Simulation summary

Crystal	Symmetry	Case	Functional	Remark	Static dielectric constant ε0	experimental value
orthorhombic potassium metavanadate	Pbcm, no. 57	-	HSE06+D3	-	11	static permittivity 9.5 (single crystal, along c)
tetragonal CuPS3	P42/mnm, no. 136	uniaxial ε_[001] = +3.6%, ε⊥ = 0	DFT (PBEsol)	doubtful	10	-
tetragonal ordered MgSe0.4Te0.6	I-4m2, no. 119	uniaxial ε_[001] = +1.6%, ε⊥ = 0	DFT (r2SCAN)	-	7	-
orthorhombic rubidium germanium iodide	P212121, no. 19	-	r²SCAN and r²SCAN+rVV10	-	24	-
monoclinic PbC10N2H8Br2	C2/m, no. 12	-	r²SCAN and r²SCAN+rVV10	-	6	-
triclinic ZnGa2SeS3	P1, no. 1	-	DFT (r2SCAN)	-	9	-
rhombohedral NaRhSe2	R-3m, no. 166	-	DFT (r2SCAN)	doubtful	15	-
cubic KUO3	Pm-3m, no. 221	-	r²SCAN+U and HSE06	-	18	-